Calculated properties

| Compound | Space group | System | Functional | Result |
|---|---|---|---|---|
| tetragonal Li4SBr2 | P4122, tetragonal | - | r2SCAN meta-GGA | field gradient Vzz (S) -1.89 ×10²¹ V/m²; field gradient's asymmetry (S) 0.26; quadrupole coupling size (S) 3.17 MHz; highest NQR line (S) 1.60 MHz |
| CaV2O6 | C2/m | at 300 K | r2SCAN meta-GGA | cubic forces at classical thermal displacements percent of harmonic 15; four phonon percent of heat carrying phonons scattering 13; tunnelling percent of conductivity 14 |